Computed values

Within r2SCAN, rhombohedral Mg2Pd3Bi2 (No. 160) is found to have a cell volume (hexagonal axes) of 422.7 Å³ and a number of formula units Z of 3.
BaSr5ZrO8 (Immm) was studied in r2SCAN, where its cell volume (30 atoms) equals 541.9 Å³.
Within r2SCAN, trigonal YScAlN3 (No. 156) is found to have a cell volume of 68.54 Å³ and a number of atoms in the cell of 6.
monoclinic YLuSi2O7 (No. 5) was studied in r2SCAN, where its cell volume equals 281.9 Å³ and its number of formula units Z equals 2.